Mo2RhNi (space group I4/mmm) / PBEsol / volume of the conventional unit cell (Z = 2) 108.3 Å³
MgIn2GeN4 (space group I-4, #82) / r²SCAN+rVV10 / volume of the conventional unit cell 214.7 Å³ / number of formula units Z 2